Q: What does r²SCAN+U+rVV10 give for the (110) face of cubic WSnO4?
A: The E_surf is 0.41 J m-2.